Task: estimate the DFT (r2SCAN) result for Co$_8$Nb$_3$Mg (space group P3m1).
Answer: mean Bader charge (Mg) 1.58 e, mean Bader charge (Nb) 0.88 e and mean Bader charge (Co) -0.53 e

Task: estimate the r²SCAN+rVV10 result for fluorosulfuric acid (space group P2$_1$2$_1$2$_1$).
Answer: mean Bader charge (H) 0.69 e, mean Bader charge (S) 4.07 e, mean Bader charge (O) -1.34 e and mean Bader charge (F) -0.72 e